Simulation summary

* Tl (P6₃/mmc, #194): revPBE volume of the unit cell 67.52 Å³, number of atoms in the cell 2, volume per atom 33.76 Å³
* LaSc₂Ga₂ (I4/mmm, #139): r2SCAN+rVV10 conventional cell volume 239.4 Å³, number of atoms in the cell 10, volume per atom 23.94 Å³
* KCuC₂ (P4/mmm, #123): hybrid DFT (HSE06) conventional cell volume (4 atoms) 92.88 Å³, volume per atom 23.22 Å³
* VWN₂ (P6̄m2, #187): DFT (PBEsol) cell volume V (Z = 1) 37.24 Å³
* Ba₂CaPbTe₄ (P2/m, #10): DFT (PBEsol) unit-cell volume 295.6 Å³, number of atoms in the cell 8, volume per atom 36.94 Å³
* Hf₂Sn (I4/mmm, #139): PET-OMAD-S (machine-learned potential) unit cell volume 127.6 Å³, number of formula units Z 2
* RbZnBr₃ (Pm3̄m, #221): DFT (r2SCAN) conventional cell volume (Z = 1) 144.7 Å³
* Na₂AlTaO₅ (Pnma, #62): DFT (r2SCAN) cell volume V (36 atoms) 430.6 Å³, volume per atom 11.96 Å³